* HoCuS2 (Pnma), Cl on S's site, site 4c at 0.3 0.25 0.26, in the growth that favours it most: r2SCAN with HSE06 band edges (remark: further charges may be stable) E_form at the VBM (q = +1) -0.45 eV, E_form at the VBM (q = -1) 4.67 eV, E_form at the VBM (q = -3) 10.76 eV
* chalcopyrite CuGaSe2 (I-42d), Se vacancy, in the growth that favours it most: r2SCAN with HSE06 band edges E_form at the VBM (q = +2) 1.68 eV, E_form at the VBM (q = +1) 2.65 eV, E_form at the VBM (q = 0) 1.93 eV, E_form at the VBM (q = -1) 3.02 eV, E_form at the VBM (q = -2) 4.36 eV